Mg4MnO5 (space group No. 12) (calculated at 300 K) was studied in r2SCAN+U, where its cubic force at classical thermal amplitudes (% of harmonic) equals 13, its Γ_4ph as a percentage of Γ_total for heat-carrying phonons equals 7 and its 100 × κC/(κP + κC) equals 4.
BaLa2O5Pt (space group No. 127) (calculated at 600 K) was studied in r²SCAN, where its cubic force at classical thermal amplitudes (% of harmonic) equals 23, its Γ_4ph as a percentage of Γ_total for heat-carrying phonons equals 19 and its 100 × κC/(κP + κC) equals 37.
Within r²SCAN, TbTaO4 (space group P2/c) (at 300 K) is found to have a cubic force at classical thermal amplitudes (% of harmonic) of 14, a Γ_4ph as a percentage of Γ_total for heat-carrying phonons of 4 and a 100 × κC/(κP + κC) of 4.
Within r2SCAN+rVV10, BiBrI2 (space group No. 12) (calculated at 300 K) is found to have a cubic force at classical thermal amplitudes (% of harmonic) of 23, a Γ_4ph as a percentage of Γ_total for heat-carrying phonons of 15 and a 100 × κC/(κP + κC) of 17.